First-principles data

We ran r²SCAN+rVV10 on P4$_{1}$2$_{1}$2 SiO$_{2}$(001) on Ia$\bar{3}$ Lu$_{2}$O$_{3}$(100) and found that its d$_{min}$ (film–substrate) is 1.57 Å.
We ran r²SCAN+rVV10 on P$\bar{6}$m2 WC(10$\bar{1}$0) on Fd$\bar{3}$m CoAl$_{2}$O$_{4}$(100) and found that its d$_{min}$ (film–substrate) is 1.44 Å and its potential step due to the interface dipole is 0.01 eV.
When I4/mcm KInTe2(211) on Cmc21 Si2N2O(100) is calculated with r²SCAN+rVV10, the d$_{min}$ (film–substrate) is 2.03 Å.
When Fm$\bar{3}$m TiN(100) on P$\bar{4}$m2 InGaSb$_{2}$(001) [zincblende (100)] is calculated with r²SCAN+rVV10, the d$_{min}$ (film–substrate) is 2.43 Å and the potential step due to the interface dipole is -1.22 eV.
When Pm$\bar{3}$m PrHg(110) on R$\bar{3}$ MgTiO$_{3}$(01$\bar{1}$2) is calculated with r²SCAN+rVV10, the d$_{min}$ (film–substrate) is 2.34 Å and the potential step due to the interface dipole is 0.36 eV.
When Fm$\bar{3}$m Cu(100) on Immm Rb$_{2}$PtS$_{2}$(001) is calculated with r²SCAN+rVV10, the d$_{min}$ (film–substrate) is 3.41 Å and the potential step due to the interface dipole is 2.78 eV.
When P6$_{3}$/mmc Zr(10$\bar{1}$0) on Pnma Ca$_{2}$GeO$_{4}$(100) is calculated with r²SCAN+rVV10, the d$_{min}$ (film–substrate) is 2.22 Å and the potential step due to the interface dipole is 3.04 eV.
When Im$\bar{3}$m Nb(110) on Pmc2$_{1}$ AlInN$_{2}$(010) [wurtzite (10-10)], lattice match 4 is calculated with r²SCAN+rVV10, the d$_{min}$ (film–substrate) is 2.00 Å and the potential step due to the interface dipole is 0.628 eV.
We ran r²SCAN+rVV10 on Fm$\bar{3}$m YB$_{12}$(110) on F$\bar{4}$3m SiC(110) and found that its d$_{min}$ (film–substrate) is 1.62 Å and its potential step due to the interface dipole is 0.60 eV.
When Im$\bar{3}$m Nb(110) on Fm$\bar{3}$m Na$_{2}$Se(111), lattice match 2 is calculated with r²SCAN+rVV10, the d$_{min}$ (film–substrate) is 2.68 Å and the potential step due to the interface dipole is 2.43 eV.
When P2$_{1}$2$_{1}$2 Pd$_{7}$Se$_{4}$(100) on I$\bar{4}$2m Ag$_{2}$ZnSnS$_{4}$(103) is calculated with r²SCAN+rVV10, the d$_{min}$ (film–substrate) is 2.39 Å.
We ran r²SCAN+rVV10 on R-3m PtTe(0001) on P-4m2 Si3Ge(210) [diamond structure (310)] and found that its d$_{min}$ (film–substrate) is 2.54 Å and its potential step due to the interface dipole is 0.15 eV.
When P4$_{2}$/mnm CoGa$_{3}$(001) on I$\bar{4}$2d CuAlTe$_{2}$(001) is calculated with r²SCAN+rVV10, the d$_{min}$ (film–substrate) is 2.31 Å and the potential step due to the interface dipole is -0.81 eV.
We ran r²SCAN+rVV10 on Fm-3m Rh(100) on P4/nmm SrTiN2(001) and found that its d$_{min}$ (film–substrate) is 2.13 Å and its potential step due to the interface dipole is 3.59 eV.
When P4$_{2}$/mnm MoO$_{2}$(001) on I$\bar{4}$ ZnAl$_{2}$Se$_{4}$(100) is calculated with r²SCAN+rVV10, the d$_{min}$ (film–substrate) is 2.72 Å and the potential step due to the interface dipole is -0.0810 eV.
When Fm$\bar{3}$m Au(110) on P6$_{3}$/mmc CaIn$_{2}$P$_{2}$(10$\bar{1}$0) is calculated with r²SCAN+rVV10, the d$_{min}$ (film–substrate) is 2.47 Å and the potential step due to the interface dipole is 1.40 eV.
When P63/mmc Ta3AlC2(0001) on F-43m GaP(110) is calculated with r²SCAN+rVV10, the d$_{min}$ (film–substrate) is 2.48 Å and the potential step due to the interface dipole is 0.695 eV.
We ran r²SCAN+rVV10 on I4/mmm NbPd3(101) on F-43m BP(110) and found that its d$_{min}$ (film–substrate) is 2.20 Å and its potential step due to the interface dipole is -0.84 eV.
When Fm$\bar{3}$m Al(100) on P2$_{1}$/c ZrO$_{2}$(111) is calculated with r²SCAN+rVV10, the d$_{min}$ (film–substrate) is 1.81 Å and the potential step due to the interface dipole is 0.989 eV.
When Im$\bar{3}$m Ta(111) on P6$_{3}$22 BaAl$_{2}$O$_{4}$(0001) is calculated with r²SCAN+rVV10, the d$_{min}$ (film–substrate) is 2.05 Å and the potential step due to the interface dipole is 0.61 eV.
When Pn$\bar{3}$m Cu$_{2}$O(110) on P2$_{1}$/m HfS$_{3}$(001) is calculated with r²SCAN+rVV10, the d$_{min}$ (film–substrate) is 2.17 Å.
When Cmcm MgTi$_{2}$O$_{5}$(110) on Ia$\bar{3}$ In$_{2}$O$_{3}$(100) is calculated with r²SCAN+rVV10, the d$_{min}$ (film–substrate) is 1.80 Å.
When Fm$\bar{3}$m RbF(100) on Cmc2$_{1}$ SrBi$_{2}$Ta$_{2}$O$_{9}$(100) is calculated with r²SCAN+rVV10, the d$_{min}$ (film–substrate) is 2.29 Å and the potential step due to the interface dipole is -2.91 eV.
We ran r²SCAN+rVV10 on Fm$\bar{3}$m NbN(100) on I4$_{1}$/amd HfSiO$_{4}$(110) and found that its d$_{min}$ (film–substrate) is 2.13 Å and its potential step due to the interface dipole is -0.708 eV.
We ran r²SCAN+rVV10 on Fm$\bar{3}$m YP(100) on F$\bar{4}$3m InAs(100) and found that its d$_{min}$ (film–substrate) is 2.64 Å and its potential step due to the interface dipole is -0.543 eV.
When Pnnm Pd$_{2}$B(101) on Fdd2 TiP$_{2}$S$_{6}$(100) is calculated with r²SCAN+rVV10, the d$_{min}$ (film–substrate) is 1.79 Å and the potential step due to the interface dipole is -0.27 eV.
We ran r²SCAN+rVV10 on P-3m1 Ta2C(0001) on P4/nmm AgLaOS(001) and found that its d$_{min}$ (film–substrate) is 2.43 Å and its potential step due to the interface dipole is 0.228 eV.
When I4/mcm Fe$_{2}$B(101) on Fm$\bar{3}$m LiI(100) is calculated with r²SCAN+rVV10, the d$_{min}$ (film–substrate) is 2.31 Å and the potential step due to the interface dipole is 0.563 eV.
When Fm$\bar{3}$m TaC(100) on R3m MoS$_{2}$(0001) is calculated with r²SCAN+rVV10, the d$_{min}$ (film–substrate) is 2.77 Å and the potential step due to the interface dipole is -0.99 eV.
We ran r²SCAN+rVV10 on P$\bar{3}$m1 La$_{2}$O$_{3}$(0001) on Pn$\bar{3}$m SiC$_{2}$N$_{4}$(100) and found that its d$_{min}$ (film–substrate) is 1.61 Å and its potential step due to the interface dipole is -1.84 eV.
When Pnnm CuSe$_{2}$(010) on Fm$\bar{3}$m Rb$_{2}$PbCl$_{6}$(110) is calculated with r²SCAN+rVV10, the d$_{min}$ (film–substrate) is 2.43 Å and the potential step due to the interface dipole is -1.10 eV.
We ran r²SCAN+rVV10 on Pm$\bar{3}$m HfRu(110) on P4mm BaTiO$_{3}$(110) and found that its d$_{min}$ (film–substrate) is 2.08 Å and its potential step due to the interface dipole is 0.756 eV.